Calculated properties

Rb2ReO4 (space group C2/m) / DFT-r2SCAN / distance to the convex hull 23 meV per atom / cohesion energy 4.84 eV atom⁻¹ / calculated density 4.90 g/cm³ / ΔHf (incl. SOC) -1.916 eV atom⁻¹
Cs4TiS4 (space group P42/nmc) / r2SCAN+rVV10 / distance to the convex hull 0.0 meV per atom / cohesion energy 3.84 eV atom⁻¹ / calculated density 3.58 g/cm³
Rb₃NdHo₂Te₆ (space group C2/m, No. 12) / r2SCAN+rVV10 (remark: 4f levels left out) / distance to the convex hull 3 meV per atom / calculated density 5.57 g/cm³
C₁₀H₁₂CoN₂O₈S₂ (space group C2/c, No. 15) / r2SCAN+rVV10 / distance to the convex hull 225 meV per atom / cohesion energy 4.77 eV atom⁻¹ / calculated density 1.93 g/cm³